[DFT-r2SCAN] lanthanum iridium silver antimonide La2Ir3AgSb4 [P-4m2, No. 115], Sb-121 Mossbauer data: mean isomer shift against InSb = 2.03 mm/s